Task: estimate the HSE06 result for the (011) surface of NaGe3P3 (Pmc21) (ending in Na over P, from the bulk band edges).
Answer: surface ionization potential (IP) 4.86 eV

Task: estimate the r2SCAN result for pseudocubic Si3P4 (P-43m).
Answer: principal EFG component Vzz at the Si site -0.186 ×10²¹ V/m², EFG asymmetry parameter η at the Si site 0.00, principal EFG component Vzz at the P site -5.98 ×10²¹ V/m² and EFG asymmetry parameter η at the P site 0.00

Task: estimate the r2SCAN+rVV10 result for BiSnBS4 (P21).
Answer: electron effective mass 0.55 m_0

Task: estimate the r2SCAN+rVV10 result for orthorhombic copper antimony disulfide (Pnma).
Answer: monolayer thickness t (top to bottom atomic plane) 5.25 Å, stacking period per layer in the parent crystal 7.20 Å and distance of closest approach between atoms of different layers 3.14 Å

Task: estimate the r2SCAN result for tetragonal CeOPRu (P4/nmm).
Answer: density of states at the Fermi level 0.64 per eV per atom

Task: estimate the r2SCAN result for orthorhombic B₄MgTa (Immm).
Answer: ε1 at 633 nm 0.13 and imaginary part of the dielectric constant at a wavelength of 633 nm 17

Q: What does r2SCAN give for monoclinic GeLi₂S₄Zr (P2/m)?
A: The electron effective mass is 0.60 m_0.

Q: What does r2SCAN+rVV10 give for the Ag(110)–single-layer phosphorene interface?
A: The work of separation without relaxation is 0.969 J/m², the equilibrium interlayer distance deq is 2.48 Å, the contact work function is 4.18 eV and the vacuum level shift on adding the 2D layer is 0.254 eV.